r²SCAN+U gives Ra3Y2Cu2PtO10 (C2/m) a volume of 14.9 Å³/atom.
HSE06 predicts that TaNb2Au6 (R-3m) (at 8 GPa) has a lowest optical phonon at the zone centre (negative if imaginary) of 52.50 cm⁻¹.
r²SCAN+rVV10 predicts that AgHI (C2/m) has a mean Bader charge (Ag) of 0.31 e, a mean Bader charge (H) of -0.01 e and a mean Bader charge (I) of -0.30 e.
r2SCAN predicts that Li2PbCeSe4 (P2/m) has a volume of 24.9 Å³/atom.